Pd9Au2Bi (#123); r²SCAN; bulk modulus 165 GPa
pyroxene SrMnGe2O6, 600 K; r2SCAN+U; cubic forces at classical thermal displacements percent of harmonic 23; four phonon percent of heat carrying phonons scattering 10; tunnelling percent of conductivity 23
YPtSn2 (Cmcm), 119Sn Mössbauer spectrum; r²SCAN; mean isomer shift against CaSnO3 or SnO2 1.67 mm/s
ordered Mg0.5Zn0.5Se (#160), neutral zinc vacancy (V_Zn), Zn-rich chemical potentials; r2SCAN+rVV10; formation energy 4.15 eV
Li4Ca3Cr2N6 (#12); HSE; computed least direct gap 1.24 eV
Cs3Ag2I (#123); MACE-MPA-0 (machine-learned potential); volume 47.6 Å³/atom
Ag2TeO2 (#150); r2SCAN+rVV10; magnetic moment 0.00 μB/atom
LiSn3Cl7 (#20); r2SCAN+rVV10; computed band gap 3.25 eV